First-principles data

Q: What does PET-OMat-S (machine-learned potential) give for KAlSe2 (R-3m)?
A: The heat of formation is -1.00 eV atom⁻¹.

Task: estimate the PBE0 result for Sr2TiGeO6 (Fm-3m).
Answer: heat of formation -2.82 eV atom⁻¹

Task: estimate the PET-MAD-S 1.6 (machine-learned potential) result for scandium monoselenide (P63/mmc).
Answer: heat of formation -1.84 eV atom⁻¹

Q: What does r2SCAN give for Rh2Zn3Ga2 (C2/m)?
A: The heat of formation is -0.44 eV atom⁻¹.

Q: What does r2SCAN give for PtSi2 (Pnnm)?
A: The heat of formation is -0.41 eV atom⁻¹.

Task: estimate the HSE06+D3 result for WSe2 (P63/mmc).
Answer: heat of formation -0.64 eV atom⁻¹
As measured, it has a formation enthalpy of -185.3 kJ/mol, or -0.6402 eV/atom (298 K).

Q: What does r2SCAN give for BaHfN2 (P4/nmm)?
A: The heat of formation is -1.65 eV atom⁻¹.

Task: estimate the r2SCAN result for TiNbC2 (I41/amd).
Answer: heat of formation -0.85 eV atom⁻¹